compound & symmetry & method & T_C [K] & mean-field critical temperature [K] & asymptotic Curie temperature [K] & total magnon bandwidth W_mag [meV] \\
\hline
ZrTi3Mn2 & P4/mmm & DFT-r2SCAN & 452 & 604 & 604 & 373 \\